First-principles data

RbCs5H6 [C2/m, no. 12] was studied in HSE06 hybrid DFT, where its calculated bandgap energy equals 3.28 eV.

Within DFT (PBEsol), HfY2C3 [I4/mmm, no. 139] is found to have a ΔH_f of -0.29 eV atom⁻¹.

Pnma SrHfO3 (101) with a Fm-3m Ir (100) overlayer was studied in r2SCAN+rVV10, where its d_min (film–substrate) equals 2.09 Å and its interface dipole Δ equals 1.65 eV.

The (10-14) surface of Ba6SnNb4O18 [R-3m] (ending in BaO over Ba) was studied in r2SCAN meta-GGA, where its surface energy σ equals 1.01 J/m^2.